Calculated properties

K$_5$AgO$_2$S (space group P4/mmm), fluorine at the sulfur position, in the growth that favours it most; r2SCAN+rVV10 with HSE06 band edges (remark: further charges may be stable); formation energy with the Fermi level at midgap: 0.82 eV
ordered Ga$_{1.75}$Al$_{0.25}$O$_3$ (space group P$\bar{1}$), silicon at the gallium position, site 2i at 0.09 0.09 0.7, in the growth that favours it most; r2SCAN with HSE06 band edges; formation energy with the Fermi level at midgap: -0.96 eV
Cu$_2$HgSnSe$_3$S (space group Cm), selenium on the sulfur site, in the growth that favours it most; r2SCAN with HSE06 band edges (remark: Its formation energy is below zero at every Fermi level, so either the crystal takes up this defect in bulk, or a competing phase that would limit it isn't listed); formation energy with the Fermi level at midgap: -0.11 eV
ordered Ga$_{0.5}$Al$_{1.5}$O$_3$ (space group P$\bar{1}$), neodymium at the gallium position, in the growth that favours it most; r2SCAN with HSE06 band edges; formation energy with the Fermi level at midgap: 3.39 eV
Li$_8$PbO$_6$ (space group R$\bar{3}$), native oxygen interstitial, in the growth that favours it most; r2SCAN with HSE06 band edges; formation energy with the Fermi level at midgap: 2.28 eV
Ti$_2$Ir$_2$BiAs (space group Pm), titanium monovacancy, site 1b at 0.61 0.5 0.88, in the growth that favours it most; r2SCAN with HSE06 band edges (remark: further charges may be stable); formation energy with the Fermi level at midgap: 1.86 eV
Li2CdSiS4 (space group Pmn21), N on S's site, site 2a at 0 0.69 0.34, in the growth that favours it most; r2SCAN with HSE06 band edges (remark: further charges may be stable); formation energy with the Fermi level at midgap: 2.37 eV
gamma-LiBO$_2$, native oxygen interstitial, in the growth that favours it most; r2SCAN with HSE06 band edges; formation energy with the Fermi level at midgap: 4.45 eV
BaGeTeO$_6$ (space group P312), chromium at the tellurium position, in the growth that favours it most; r2SCAN with HSE06 band edges; formation energy with the Fermi level at midgap: 2.59 eV
GaPSeS$_3$ (space group P1), native selenium interstitial, in the growth that favours it most; r2SCAN with HSE06 band edges (remark: further charges may be stable); formation energy with the Fermi level at midgap: 1.27 eV
YScO$_3$ (space group Ibca), scandium on the yttrium site, site 8e at 0 0.25 0.04, in the growth that favours it most; r2SCAN with HSE06 band edges (remark: further charges may be stable); formation energy with the Fermi level at midgap: 0.03 eV
Sr(OH)2 (space group Pnma), H vacancy, site 4c at 0.41 0.25 0.19, in the growth that favours it most; r2SCAN with HSE06 band edges; formation energy with the Fermi level at midgap: 0.72 eV
CuAu-ordered GaAs$_{0.5}$P$_{0.5}$ (space group P$\bar{4}$m2), phosphorus on the arsenic site, in the growth that favours it most; r2SCAN with HSE06 band edges; formation energy with the Fermi level at midgap: -0.05 eV
BiZn$_2$VO$_6$ (space group P$\bar{1}$), zinc monovacancy, site 2i at 0.28 0.91 0.59, in the growth that favours it most; r2SCAN with HSE06 band edges (remark: further charges may be stable); formation energy with the Fermi level at midgap: 2.02 eV
scheelite-type BaMoO$_4$ (space group I4$_1$/a), hydrogen interstitial, in the growth that favours it most; r2SCAN with HSE06 band edges (remark: further charges may be stable); formation energy with the Fermi level at midgap: 0.77 eV
tetragonal YOF (space group P4/nmm), Mg on Y's site, in the growth that favours it most; r2SCAN with HSE06 band edges (remark: further charges may be stable); formation energy with the Fermi level at midgap: 0.25 eV
CsCdP$_3$O$_9$ (space group Pnma), carbon at the oxygen position, site 4c at 0.29 0.25 0.32, in the growth that favours it most; r2SCAN with HSE06 band edges; formation energy with the Fermi level at midgap: 4.15 eV
ordered CdSn$_{0.5}$Si$_{0.5}$P$_2$ (space group I$\bar{4}$), cadmium monovacancy, site 2c at 0 0.5 0.25, in the growth that favours it most; r2SCAN with HSE06 band edges; formation energy with the Fermi level at midgap: 1.75 eV
Zn3WN4 (space group Pmn21), Al on Zn's site, site 4b at 0.25 0.33 0.5, in equilibrium with the phases into which the crystal would decompose; r2SCAN with HSE06 band edges (remark: further charges may be stable); formation energy with the Fermi level at midgap: 0.06 eV
Ba3Al3As5 (space group R-3c), interstitial Al, in the growth that favours it most; r2SCAN+rVV10 with HSE06 band edges; formation energy with the Fermi level at midgap: 1.68 eV
α-BeI$_2$, fluorine at the iodine position, in equilibrium with the phases into which the crystal would decompose; r2SCAN+rVV10 with HSE06 band edges; formation energy with the Fermi level at midgap: 0.59 eV
GaSe$_2$ (space group P1), nitrogen at the selenium position, site 1a at 0.5 0.89 0.24, in the growth that favours it most; r2SCAN+rVV10 with HSE06 band edges (remark: further charges may be stable); formation energy with the Fermi level at midgap: 2.56 eV
ZnPdF$_6$ (space group R$\bar{3}$), indium at the zinc position, in the growth that favours it most; r2SCAN with HSE06 band edges (remark: further charges may be stable); formation energy with the Fermi level at midgap: 0.03 eV
ordered W$_{0.5}$Mo$_{0.5}$Se$_2$ (space group P$\bar{6}$m2), fluorine at the selenium position, site 2g at 0 0 0.37, in the growth that favours it most; r2SCAN+rVV10 with HSE06 band edges; formation energy with the Fermi level at midgap: 1.67 eV